pyrochlore La2Zr2O7 (110) grown on fcc Al (110) by r2SCAN+rVV10 (remark: this method missed its lab check) → out-of-plane static permittivity of the film's bulk crystal 28.1, bulk electronic dielectric constant of the film material normal to the interface 4.48